1. Cs2ScSbTe4 (P2/m): r2SCAN+D3 density 5.25 g/cm³, energy above competing phases 6 meV/atom
2. rhenium beryllium boride (Re₆BeB₂) (Fddd): DFT (r2SCAN) net magnetic moment 0.00 μB/atom
3. ilmenite-type lithium metaarsenate (R3̄): DFT (r2SCAN) formation energy -1.72 eV/atom
4. intermetallic V₉Pt (P4/m): DFT (PBE) formation energy -0.19 eV/atom
5. β-silicon nitride, point defect C_N (site 1 of 2), 3.12% C: DFT (r2SCAN) net spin moment of the cell 1 μB, largest spin moment on one atom 0.388 μB
6. antifluorite lithium selenide (Fm3̄m), +1.5% biaxial strain in the (001) plane, other dimensions held: GW (G0W0 from PBEsol) calculated smallest direct gap 4.859 eV
7. Zn2Al2TaN5 (Cc): hybrid DFT (HSE06) calculated band gap 4.14 eV
8. EuBN (Cmcm): DFT (r2SCAN) formation energy -1.08 eV/atom
9. LiOH·H₂O (Pmn2₁): optB86b-vdW formation energy -1.31 eV/atom; vs experimental value: LiOH(H2O) (C2/m): formation enthalpy -790.5 kJ/mol, or -1.365 eV/atom (298 K)
10. TlC₃F (P3̄m1): r2SCAN+rVV10 shear modulus 40 GPa, Young's modulus 100 GPa
11. potassium sodium sulfide (KNaS) (P4/nmm): DFT (r2SCAN) net magnetic moment 0.00 μB/atom
12. intermetallic BiIn₂ (Fm3̄m), on the lattice of AuIn2: DFT (PBE) (remark: doubtful) density of states within about 0.2 eV of the Fermi level 0.556 states/eV per atom
13. titanium tantalum germanide (TiTaGe₂) (P4/mmm): MACE-MPA-0 (machine-learned potential) (remark: without LO-TO splitting) highest zone-center phonon frequency 242 cm-1
14. lithium barium antimonide (LiBaSb) (P6₃/mmc): DFT (LDA) calculated band gap 0.48 eV
15. lanthanum iridium phosphide (LaIr₂P) (P4/nmm): DFT (r2SCAN) density 11.71 g/cm³, cohesive energy 6.16 eV/atom, states at Fermi level 0.72 per eV per atom
16. Zn₃PI₃ (Pm): r2SCAN+rVV10, for one domain at 0 K size of the longitudinal piezoelectric coefficient d along c 6.6 pC/N
17. LuZr2O5F (P3m1): r2SCANh volume 11.3 Å³/atom
18. intermetallic Ba₂Au (Pnma): DFT (r2SCAN) density 6.53 g/cm³, energy above competing phases 45 meV/atom, cohesive energy 3.02 eV/atom, states at Fermi level 1.14 per eV per atom
19. ZnIn2SnN4 (Pc): DFT (r2SCAN) density 6.73 g/cm³, energy above competing phases 4 meV/atom, cohesive energy 3.68 eV/atom
20. NbSSe, 2D slab, two layers, turned 180°, Se over a hollow: DFT (r2SCAN) (remark: doubtful) work function 6.02 eV
21. intermetallic K₃YBi₂ (P6₃mc): r2SCAN+rVV10 density 4.21 g/cm³, energy above competing phases 162 meV/atom, cohesive energy 2.59 eV/atom
22. neodymium cobalt germanide (NdCoGe₃) (I4mm), point defect Hᵢ: DFT (r2SCAN) (remark: 4f moments left out) binding energy of one added H atom -0.54 eV, volume that one added H atom takes up 3.7 Å³, change of the cell's net moment with one H atom added 0.00 μB
23. HgTeO3 (Aem2): r2SCAN+rVV10 lowest optical vibration at Γ 34 cm⁻¹, highest vibration at Γ, with the longitudinal shift 726 cm⁻¹, least principal static permittivity 15.64
24. K4Br3Cl (Pm-3m): DFT (PBE) volume 36.4 Å³/atom